formula	symmetry	method	remark	result
monoclinic In3 Nb1 S6	Cm, No. 8	r²SCAN+rVV10	-	unit cell volume (Z = 8) 1779 Å³
Al4SbAs3	Pm-3m	r2SCAN	-	unit cell volume (8 atoms) 157.1 Å³
tetragonal Cd3 Pd18 Ta2 Zn1	I4mm, No. 107	r2SCAN	-	unit cell volume 742.4 Å³; number of formula units Z 2
cubic Gd2 Ni2 O7	Fd-3m, No. 227	r2SCAN	-	unit cell volume (Z = 8) 972.4 Å³; volume per atom 11.05 Å³
monoclinic Cr1 Mn2 Ta2 Ti1	C2/m, No. 12	PET-OMat-S (machine-learned potential)	-	unit cell volume (Z = 2) 170.9 Å³; volume per atom 14.24 Å³
rhombohedral Ga2 S3	R-3c, No. 167	PBEsol	-	unit cell volume (hexagonal axes, Z = 6) 544.6 Å³
tetragonal Cu1 Ni2 Ti5	P4/mmm, No. 123	EAM (force field)	-	unit cell volume (Z = 2) 244.7 Å³; volume per atom 15.30 Å³
monoclinic Cd12 Fe1 Hg11 O24	C2/m, No. 12	r²SCANh	-	unit cell volume (96 atoms) 1481 Å³; volume per atom 15.43 Å³
monoclinic Ir1 Sn1 Te4	P2/m, No. 10	LDA	-	unit cell volume (6 atoms) 158.5 Å³
orthorhombic K1 Li1 Te2	Pnma, No. 62	r²SCAN+rVV10	-	unit cell volume 509.0 Å³; number of formula units Z 4
trigonal Cd1 Hg2 Te3	P-3m1, No. 164	LAK	-	unit cell volume 185.8 Å³; number of atoms in the cell 6; volume per atom 30.97 Å³
CsCd2AsI2	P-4m2	r²SCAN+rVV10	-	unit cell volume (6 atoms) 223.5 Å³
NbCuSiSb	P4/nmm	r²SCAN+rVV10	-	unit cell volume 130.1 Å³; number of formula units Z 2
tetragonal N1 Sb1 Sc1	I4/mmm, No. 139	r²SCAN+rVV10	-	unit cell volume 224.3 Å³; number of atoms in the cell 12
hexagonal As4 K6 Tc1	P6_3mc, No. 186	r2SCAN	-	unit cell volume (Z = 2) 738.5 Å³
tetragonal Al3 Cu4 W1	P4/mmm, No. 123	HSE12+SOC	doubtful: it relaxed to a cell whose proportions differ from the given one's by over 8%	unit cell volume 104.8 Å³; number of atoms in the cell 8
rhombohedral Bi2 Cu2 Se5	R-3m, No. 166	r²SCAN+rVV10	-	unit cell volume (hexagonal axes) 1340 Å³; number of atoms in the cell 54; volume per atom 24.81 Å³
tetragonal Ba1 Hf1 N2	P4/nmm, No. 129	GAM	-	unit cell volume 147.2 Å³; number of atoms in the cell 8
tetragonal Ba2 O6 Sn1 Ti1	P4/mmm, No. 123	r2SCAN	-	unit cell volume 134.6 Å³; number of formula units Z 1
orthorhombic C1 Cs1 N1	Pmmn, No. 59	revPBE0	-	unit cell volume 202.5 Å³; number of formula units Z 2
Mn4Co8AlSi3	Pm-3m	r2SCAN	-	unit cell volume (Z = 1) 175.7 Å³
MgSc2B6	P6/mmm	TM	-	unit cell volume (9 atoms) 87.70 Å³
cubic K2 Nb1 O6 Ta1	Fm-3m, No. 225	PBEsol	-	unit cell volume 504.4 Å³; number of formula units Z 4
rhombohedral Li1 Mo1 N2	R3m, No. 160	r2SCAN	-	unit cell volume (hexagonal axes) 115.4 Å³; number of atoms in the cell 12